DFT results

Q: What does r2SCAN give for In2 Pd1 Yb1 [Cmcm, no. 63]?
A: The volume of the unit cell is 356.8 Å³, the number of formula units Z is 4 and the volume per atom is 22.30 Å³.

Task: estimate the r2SCAN result for As7 Au3 Sn1 [P21/m, no. 11].
Answer: cell volume V (Z = 2) 503.8 Å³ and volume per atom 22.90 Å³

Q: What does LDA give for Be2PN3 [Cmc21]?
A: The cell volume is 184.4 Å³ and the number of atoms in the cell is 24.

Task: estimate the PBEsol result for Ga3AlN2P2 [Cm].
Answer: cell volume 243.7 Å³ and number of formula units Z 2

Q: What does r2SCAN give for Ba1 Ga1 Ni1 Pd1 [R3m, no. 160]?
A: The unit cell volume (hexagonal axes, Z = 3) is 268.4 Å³ and the volume per atom is 22.37 Å³.

Task: estimate the PBE+D3 result for CsCl-type TiOs.
Answer: volume of the conventional unit cell 28.76 Å³ and number of atoms in the cell 2

Task: estimate the HSE06+D3 result for ZrSnO3 [R-3].
Answer: unit cell volume (hexagonal axes) 498.3 Å³ and number of formula units Z 6

Task: estimate the r2SCAN result for Mo1 Nb1 Ta1 W1 [F-43m, no. 216].
Answer: unit cell volume (16 atoms) 268.3 Å³